## Sr2MnSnO6 [I4/m]
DFT-r2SCAN results
remark: other calculations of this phase find no net moment
total magnetic moment: 3.0 μB/formula unit

## tetragonal yttrium lithium fluoride
r2SCAN+rVV10 results
total magnetic moment: 0.00 μB per formula unit

## Fe2As2N3Br3 [P1, triclinic]
TPSSh results
magnetic moment: 0.00 μB/formula unit

## Sn2SrAs2 [R-3m, rhombohedral]
DFT-r2SCAN results
total spin moment: 0.00 μB/formula unit

## In2CuAgTe4 [I-4, tetragonal]
HSEsol results
magnetic moment per formula unit: 0.00 μB

## MnPt [Pm-3m, cubic]
LDA (VWN) results
remark: not the ground state
total magnetic moment per formula unit: 4.43 μB

## NiRh5 [P-6m2]
PBEsol+SOC results
remark: doubtful; another spin order may be lower
net magnetic moment: 0.97 μB/formula unit

## NiBiSbO6 [P42nm, tetragonal]
r2SCAN+U results
magnetic moment per formula unit: 0.00 μB

## SrAs [P-62m, hexagonal]
r2SCAN+rVV10 results
total magnetic moment per formula unit: 0.00 Bohr magnetons

## Cu4La5As4O4Cl2 [I4/mmm, tetragonal]
DFT-r2SCAN results
net magnetic moment: 0.00 μB/formula unit

## Ni2Pd4Fe3 [C2/m, monoclinic]
OFR2 results
remark: another spin order may be lower
total spin moment: 11.85 μB/formula unit

## Ga2Ir3Ge5 [I4/mmm, tetragonal]
DFT-r2SCAN results
total spin moment per formula unit: 0.00 μB